Computed values

vanadium platinum sulfide (VPt₂S₆) (C2/m) by PBE+D3(BJ) => volume of the unit cell (18 atoms) 313.1 Å³
Nb-Ir-In compound NbIrIn (P-62m) by r²SCAN => volume of the unit cell 154.9 Å³, number of atoms in the cell 9, volume per atom 17.21 Å³
ordered Ba₀.₂₅Ca₀.₇₅Ge₂ (R32) by r2SCAN+rVV10+SOC => volume of the unit cell (hexagonal axes) 878.4 Å³, number of atoms in the cell 36
BiAsO3 (Cc) by HSEsol => volume of the unit cell 339.8 Å³, number of formula units Z 4